Task: estimate the DFT-r2SCAN result for CsHg$_2$Tl$_9$ [I4$_1$/amd].
Answer: conventional cell volume (48 atoms) 1543 Å³ and volume per atom 32.14 Å³

Task: estimate the DFT-HSE06 result for cubic perovskite CaTiO$_3$.
Answer: unit cell volume 56.86 Å³ and number of atoms in the cell 5

Task: estimate the BLYP result for PbZn$_3$Te$_4$ [P$\bar{4}$3m].
Answer: cell volume 292.6 Å³, number of atoms in the cell 8 and volume per atom 36.57 Å³

Task: estimate the DFT-r2SCAN result for Li2GaO2F [P-3m1].
Answer: conventional cell volume (Z = 1) 51.43 Å³

Q: What does HSEsol give for rock-salt CrN [Fm-3m]?
A: The unit-cell volume (8 atoms) is 69.20 Å³.

Task: estimate the DFT-r2SCAN result for PbCdZnSe3 [P3m1].
Answer: unit-cell volume 178.2 Å³, number of atoms in the cell 6 and volume per atom 29.70 Å³

Q: What does DFT-r2SCAN give for Hf$_4$AsTe$_3$ [P$\bar{6}$m2]?
A: The unit cell volume is 180.4 Å³, the number of formula units Z is 1 and the volume per atom is 22.55 Å³.

Q: What does DFT-PBE give for NaCl-type LaTe?
A: The volume of the conventional unit cell (Z = 4) is 272.6 Å³.